Calculated properties

* Co₂PdSi₆ (P-3m1): PET-OMat-S (machine-learned potential) unit-cell volume 124.7 Å³, number of formula units Z 1
* Po₂S (R3m): r²SCAN+rVV10 unit-cell volume (hexagonal axes, 9 atoms) 284.0 Å³
* Ti5Al2C3 (R-3m): DFT-PBEsol unit-cell volume (hexagonal axes) 387.3 Å³, number of formula units Z 3
* SnHfSe₃Te (Cm): PBE+D3(BJ) unit-cell volume (12 atoms) 321.7 Å³, volume per atom 26.81 Å³